tetragonal TaCoMo (space group P-4m2) (superlattice, 2/2 stacking) was studied in r2SCAN, where its E_f equals 0.08 eV atom⁻¹.
Within r2SCAN, trigonal Ba2Pd12Sn7 (space group P-3) is found to have an E_f of -0.57 eV atom⁻¹.
PtTaBr6 (space group C2/m) was studied in LDA (remark: doubtful: it includes the strain energy of another functional's geometry), where its E_f equals -0.85 eV atom⁻¹.
Within r2SCAN, tetragonal KNi9Ge4 (space group I4/mcm) is found to have an E_f of -0.17 eV atom⁻¹.
Within r2SCAN, tetragonal V2NiSi (space group P4/mmm) is found to have an E_f of -0.47 eV atom⁻¹.
Within r2SCAN, Ti2VAlC (space group P4/mmm) is found to have an E_f of -0.59 eV atom⁻¹.
Within r2SCAN, Nb4AuSiC2 (space group P-6m2) is found to have an E_f of -0.53 eV atom⁻¹.
hexagonal AgPtB (space group P-6m2) (superlattice, 2/2 stacking) was studied in vdW-DF3-opt1, where its E_f equals 0.25 eV atom⁻¹.